Ni5Pt (space group P-62m)
functional: r2SCAN
absorptive part of the interband relative permittivity at 0.5 eV: 87
absorptive part of the interband relative permittivity at 0.75 eV: 41
absorptive part of the interband relative permittivity at 1 eV: 37
absorptive part of the interband relative permittivity at 1.25 eV: 43
absorptive part of the interband relative permittivity at 1.5 eV: 37
absorptive part of the interband relative permittivity at 2 eV: 21

Li3Zn2 (space group R-3m)
functional: r2SCAN
absorptive part of the interband relative permittivity at 0.5 eV: 38
absorptive part of the interband relative permittivity at 0.75 eV: 44
absorptive part of the interband relative permittivity at 1 eV: 27
absorptive part of the interband relative permittivity at 1.25 eV: 14
absorptive part of the interband relative permittivity at 1.5 eV: 12
absorptive part of the interband relative permittivity at 2 eV: 6.1

Ba2Pd6AuP (space group C2/m)
functional: r2SCAN
absorptive part of the interband relative permittivity at 3 eV: 11
absorptive part of the interband relative permittivity at 5 eV: 5.1

SrIrGa3 (space group Cmcm)
functional: r2SCAN
absorptive part of the interband relative permittivity at 0.5 eV: 54
absorptive part of the interband relative permittivity at 0.75 eV: 36
absorptive part of the interband relative permittivity at 1 eV: 35
absorptive part of the interband relative permittivity at 1.25 eV: 25
absorptive part of the interband relative permittivity at 1.5 eV: 23
absorptive part of the interband relative permittivity at 2 eV: 23

SrCa2Pd2Pt7 (space group R-3m)
functional: r2SCAN
absorptive part of the interband relative permittivity at 3 eV: 9.4
absorptive part of the interband relative permittivity at 5 eV: 4.9

rhombohedral Ba<sub>2</sub>Mg<sub>3</sub>Al (space group R-3m, No. 166)
functional: r2SCAN
absorptive part of the interband relative permittivity at 3 eV: 9.9
absorptive part of the interband relative permittivity at 5 eV: 2.3

hP16-WB<sub>3</sub>
functional: r2SCAN
absorptive part of the interband relative permittivity at 3 eV: 21
absorptive part of the interband relative permittivity at 5 eV: 9.9

orthorhombic La<sub>2</sub>Pt<sub>8</sub>Ge (space group Amm2, No. 38)
functional: r2SCAN
absorptive part of the interband relative permittivity at 3 eV: 14
absorptive part of the interband relative permittivity at 5 eV: 7.2

orthorhombic UBC (space group Cmcm, No. 63)
functional: r2SCAN
absorptive part of the interband relative permittivity at 0.5 eV: 40
absorptive part of the interband relative permittivity at 0.75 eV: 31
absorptive part of the interband relative permittivity at 1 eV: 30
absorptive part of the interband relative permittivity at 1.25 eV: 32
absorptive part of the interband relative permittivity at 1.5 eV: 30
absorptive part of the interband relative permittivity at 2 eV: 20

Mg3PtIn (space group C2/m)
functional: r2SCAN
absorptive part of the interband relative permittivity at 0.5 eV: 72
absorptive part of the interband relative permittivity at 0.75 eV: 50
absorptive part of the interband relative permittivity at 1 eV: 40
absorptive part of the interband relative permittivity at 1.25 eV: 40
absorptive part of the interband relative permittivity at 1.5 eV: 27
absorptive part of the interband relative permittivity at 2 eV: 20

rhombohedral Mg<sub>2</sub>Ni<sub>3</sub>Sn (space group R-3m, No. 166)
functional: r2SCAN
absorptive part of the interband relative permittivity at 0.5 eV: 79
absorptive part of the interband relative permittivity at 0.75 eV: 62
absorptive part of the interband relative permittivity at 1 eV: 53
absorptive part of the interband relative permittivity at 1.25 eV: 29
absorptive part of the interband relative permittivity at 1.5 eV: 20
absorptive part of the interband relative permittivity at 2 eV: 13

orthorhombic ScCu<sub>5</sub>Zn<sub>7</sub> (space group Imm2, No. 44)
functional: r2SCAN
absorptive part of the interband relative permittivity at 0.5 eV: 199
absorptive part of the interband relative permittivity at 0.75 eV: 84
absorptive part of the interband relative permittivity at 1 eV: 51
absorptive part of the interband relative permittivity at 1.25 eV: 28
absorptive part of the interband relative permittivity at 1.5 eV: 22
absorptive part of the interband relative permittivity at 2 eV: 12

Mn4Al13Si4 (space group F-43m)
functional: r2SCAN
absorptive part of the interband relative permittivity at 0.5 eV: 73
absorptive part of the interband relative permittivity at 0.75 eV: 50
absorptive part of the interband relative permittivity at 1 eV: 40
absorptive part of the interband relative permittivity at 1.25 eV: 34
absorptive part of the interband relative permittivity at 1.5 eV: 30
absorptive part of the interband relative permittivity at 2 eV: 24

tetragonal Ba<sub>2</sub>MgPd<sub>4</sub>Ge<sub>3</sub> (space group P-4m2, No. 115)
functional: r2SCAN
absorptive part of the interband relative permittivity at 3 eV: 7.4
absorptive part of the interband relative permittivity at 5 eV: 5.7

monoclinic BaMg<sub>11</sub>Pd (space group C2/m, No. 12)
functional: r2SCAN
absorptive part of the interband relative permittivity at 0.5 eV: 126
absorptive part of the interband relative permittivity at 0.75 eV: 70
absorptive part of the interband relative permittivity at 1 eV: 37
absorptive part of the interband relative permittivity at 1.25 eV: 32
absorptive part of the interband relative permittivity at 1.5 eV: 29
absorptive part of the interband relative permittivity at 2 eV: 14

tetragonal CrRh<sub>2</sub>O<sub>6</sub> (space group P4<sub>2</sub>/mnm, No. 136)
functional: r2SCAN
absorptive part of the interband relative permittivity at 3 eV: 9.6
absorptive part of the interband relative permittivity at 5 eV: 8.3

AuNTa3 (space group No. 63)
functional: r2SCAN
absorptive part of the interband relative permittivity at 0.5 eV: 51
absorptive part of the interband relative permittivity at 0.75 eV: 43
absorptive part of the interband relative permittivity at 1 eV: 40
absorptive part of the interband relative permittivity at 1.25 eV: 36
absorptive part of the interband relative permittivity at 1.5 eV: 29
absorptive part of the interband relative permittivity at 2 eV: 22

NbVCAs (space group P63mc)
functional: r2SCAN
absorptive part of the interband relative permittivity at 0.5 eV: 28
absorptive part of the interband relative permittivity at 0.75 eV: 50
absorptive part of the interband relative permittivity at 1 eV: 44
absorptive part of the interband relative permittivity at 1.25 eV: 32
absorptive part of the interband relative permittivity at 1.5 eV: 28
absorptive part of the interband relative permittivity at 2 eV: 22

tetragonal Nb<sub>2</sub>Pd<sub>9</sub>Cu (space group P4/mmm, No. 123)
functional: r2SCAN
absorptive part of the interband relative permittivity at 0.5 eV: 19
absorptive part of the interband relative permittivity at 0.75 eV: 32
absorptive part of the interband relative permittivity at 1 eV: 43
absorptive part of the interband relative permittivity at 1.25 eV: 42
absorptive part of the interband relative permittivity at 1.5 eV: 52
absorptive part of the interband relative permittivity at 2 eV: 42

tetragonal Ta<sub>4</sub>WRu<sub>3</sub> (space group I4/mmm, No. 139)
functional: r2SCAN
absorptive part of the interband relative permittivity at 0.5 eV: 89
absorptive part of the interband relative permittivity at 0.75 eV: 37
absorptive part of the interband relative permittivity at 1 eV: 23
absorptive part of the interband relative permittivity at 1.25 eV: 21
absorptive part of the interband relative permittivity at 1.5 eV: 23
absorptive part of the interband relative permittivity at 2 eV: 29

tetragonal BaMg<sub>4</sub>Au<sub>4</sub> (space group P4<sub>2</sub>/nmc, No. 137)
functional: r2SCAN
absorptive part of the interband relative permittivity at 3 eV: 5.0
absorptive part of the interband relative permittivity at 5 eV: 3.7

Sr3Mg2Zn (space group P4/mmm)
functional: r2SCAN
absorptive part of the interband relative permittivity at 3 eV: 4.8
absorptive part of the interband relative permittivity at 5 eV: 2.1

rhombohedral Hf<sub>3</sub>N<sub>2</sub> (space group R3m, No. 160)
functional: r2SCAN
absorptive part of the interband relative permittivity at 3 eV: 8.0
absorptive part of the interband relative permittivity at 5 eV: 7.1

orthorhombic Ba<sub>3</sub>Ga<sub>2</sub>SnGe (space group Imm2, No. 44)
functional: r2SCAN
absorptive part of the interband relative permittivity at 0.5 eV: 4.8
absorptive part of the interband relative permittivity at 0.75 eV: 8.8
absorptive part of the interband relative permittivity at 1 eV: 13
absorptive part of the interband relative permittivity at 1.25 eV: 13
absorptive part of the interband relative permittivity at 1.5 eV: 13
absorptive part of the interband relative permittivity at 2 eV: 15

Mg5Pd2ZnIn2 (space group P4/mbm)
functional: r2SCAN
absorptive part of the interband relative permittivity at 0.5 eV: 159
absorptive part of the interband relative permittivity at 0.75 eV: 99
absorptive part of the interband relative permittivity at 1 eV: 52
absorptive part of the interband relative permittivity at 1.25 eV: 32
absorptive part of the interband relative permittivity at 1.5 eV: 24
absorptive part of the interband relative permittivity at 2 eV: 13

tetragonal ScTiO (space group P4/nmm, No. 129)
functional: r2SCAN
absorptive part of the interband relative permittivity at 0.5 eV: 68
absorptive part of the interband relative permittivity at 0.75 eV: 49
absorptive part of the interband relative permittivity at 1 eV: 38
absorptive part of the interband relative permittivity at 1.25 eV: 25
absorptive part of the interband relative permittivity at 1.5 eV: 16
absorptive part of the interband relative permittivity at 2 eV: 9.2

PuCm2O6 (space group P-3m1)
functional: r²SCAN+U
absorptive part of the interband relative permittivity at 3 eV: 2.4
absorptive part of the interband relative permittivity at 5 eV: 4.6

La2ZnGa10 (space group I4/mmm)
functional: r2SCAN
absorptive part of the interband relative permittivity at 3 eV: 19
absorptive part of the interband relative permittivity at 5 eV: 6.5

orthorhombic Ti<sub>6</sub>NbIr<sub>5</sub> (space group Cmmm, No. 65)
functional: r2SCAN
absorptive part of the interband relative permittivity at 0.5 eV: 52
absorptive part of the interband relative permittivity at 0.75 eV: 44
absorptive part of the interband relative permittivity at 1 eV: 37
absorptive part of the interband relative permittivity at 1.25 eV: 37
absorptive part of the interband relative permittivity at 1.5 eV: 37
absorptive part of the interband relative permittivity at 2 eV: 37

tetragonal Rh<sub>2</sub>AuAl<sub>3</sub> (space group P4/mmm, No. 123)
functional: r2SCAN
absorptive part of the interband relative permittivity at 0.5 eV: 51
absorptive part of the interband relative permittivity at 0.75 eV: 46
absorptive part of the interband relative permittivity at 1 eV: 41
absorptive part of the interband relative permittivity at 1.25 eV: 28
absorptive part of the interband relative permittivity at 1.5 eV: 22
absorptive part of the interband relative permittivity at 2 eV: 8.5

hexagonal ZrNb<sub>6</sub>Sn<sub>6</sub> (space group P6/mmm, No. 191)
functional: r2SCAN
absorptive part of the interband relative permittivity at 3 eV: 16
absorptive part of the interband relative permittivity at 5 eV: 14

BaAl2Si2 (space group Pnma)
functional: r2SCAN
absorptive part of the interband relative permittivity at 0.5 eV: 4.8
absorptive part of the interband relative permittivity at 0.75 eV: 3.1
absorptive part of the interband relative permittivity at 1 eV: 3.6
absorptive part of the interband relative permittivity at 1.25 eV: 4.9
absorptive part of the interband relative permittivity at 1.5 eV: 7.4
absorptive part of the interband relative permittivity at 2 eV: 19